According to MEAM (force field), Co3 Fe2 Ni1 (#25) has a unit cell volume (Z = 1) of 68.04 Å³ and a volume per atom of 11.34 Å³.
According to DFT (r2SCAN), Al6 Cd4 Fe4 Mn1 S20 (#166) has a unit cell volume (hexagonal axes) of 4082 Å³ and a number of formula units Z of 6.
At the r2SCAN+rVV10 level, Mn3Pd2Te8 (C2/m) shows a unit cell volume (Z = 2) of 664.3 Å³.
At the MACE-MPA-0 (machine-learned potential) level, Hf1 O6 Si1 Zn2 (#146) shows a unit cell volume (hexagonal axes) of 317.0 Å³ and a number of formula units Z of 3.
According to DFT (r2SCAN), B4 Th1 W1 (#65) has a unit cell volume of 272.9 Å³, a number of formula units Z of 4 and a volume per atom of 11.37 Å³.
At the r2SCAN+rVV10 level, B1 Cu1 Te2 (#122) shows a unit cell volume of 341.9 Å³, a number of atoms in the cell of 16 and a volume per atom of 21.37 Å³.
At the r2SCAN+U+rVV10 level, Am1 Br6 Cu1 (#12) shows a unit cell volume (16 atoms) of 481.9 Å³.
At the DFT (r2SCAN) level, Mg1 Rh1 Ru1 Zr1 (#216) shows a unit cell volume (Z = 4) of 256.8 Å³.
According to HSE03, V4InZnC2 (P-6m2) has a unit cell volume (8 atoms) of 99.23 Å³.
According to DFT (r2SCAN), Ag1 Nb1 (#129) has a unit cell volume (4 atoms) of 71.64 Å³ and a volume per atom of 17.91 Å³.
According to PBE+D3, In3GaN4 (P-43m) has a unit cell volume of 119.0 Å³ and a number of atoms in the cell of 8.
At the DFT (PBEsol) level, Cd1 Hg2 Te6 Zn3 (#8) shows a unit cell volume of 746.6 Å³ and a number of atoms in the cell of 24.
According to PET-MAD-S 1.6+D3(BJ) (machine-learned potential), F6 Ga1 Rb3 (#2) has a unit cell volume of 177.7 Å³ and a number of formula units Z of 1.
According to MACE-MPA-0+D3(BJ) (machine-learned potential), Bi1 O6 Sb1 Sr2 (#146) has a unit cell volume (hexagonal axes) of 471.4 Å³ and a number of formula units Z of 3.
At the DFT (r2SCAN) level, N1 W1 (#194) shows a unit cell volume of 80.86 Å³ and a number of atoms in the cell of 8.
According to DFT (r2SCAN), O6 Sr2 W1 Zn1 (#87) has a unit cell volume of 249.6 Å³, a number of formula units Z of 2 and a volume per atom of 12.48 Å³.
At the BEEF-vdW level, Pt1 Se8 Sn2 Zr1 (#10) shows a unit cell volume (Z = 1) of 341.9 Å³.
According to DFT (r2SCAN), In2 S4 Sn1 (#156) has a unit cell volume of 360.2 Å³, a number of formula units Z of 2 and a volume per atom of 25.73 Å³.
At the PET-OMat-S (machine-learned potential) level, B1 Co1 (#62) shows a unit cell volume (8 atoms) of 62.14 Å³.
At the r2SCAN+rVV10 level, ThCl4 (I41/amd) shows a unit cell volume (20 atoms) of 540.4 Å³.
At the DFT (LDA) level, Mo1 Nb2 P4 Ta1 (#156) shows a unit cell volume (8 atoms) of 119.8 Å³ and a volume per atom of 14.97 Å³.
According to DFT (r2SCAN), Sr2NiCu3Si2 (P3m1) has a unit cell volume of 153.6 Å³ and a number of formula units Z of 1.
At the SevenNet-l3i5 (machine-learned potential) level, α-Li₂O shows a unit cell volume (Z = 4) of 100.7 Å³ and a volume per atom of 8.395 Å³.
According to DFT (r2SCAN), Cu1 Hf5 Pb3 (#193) has a unit cell volume (Z = 2) of 380.3 Å³.
According to mBEEF, ZrTiB4 (P6/mmm) has a unit cell volume of 55.81 Å³ and a number of formula units Z of 1.
According to DFT (r2SCAN), As1 I1 O5 (#9) has a unit cell volume (Z = 4) of 425.6 Å³.
At the DFT (PBEsol) level, Hf1 N4 Ti1 Zr2 (#5) shows a unit cell volume of 356.8 Å³ and a number of formula units Z of 4.
At the hybrid DFT (HSE06) level, Bi1 Cu1 S2 (#122) shows a unit cell volume of 395.4 Å³, a number of atoms in the cell of 16 and a volume per atom of 24.71 Å³.
According to DFT (r2SCAN), Co3 Ir2 Ni2 (#12) has a unit cell volume (14 atoms) of 167.7 Å³.
According to DFT (PBEsol), O3 Sn1 Sr1 (#63) has a unit cell volume (20 atoms) of 263.2 Å³.
At the DFT (PBEsol) level, C3 Nb3 W1 (#160) shows a unit cell volume (hexagonal axes, Z = 3) of 249.6 Å³ and a volume per atom of 11.89 Å³.
At the DFT (r2SCAN) level, Ta5NbN3 (Cm) shows a unit cell volume of 239.6 Å³, a number of atoms in the cell of 18 and a volume per atom of 13.31 Å³.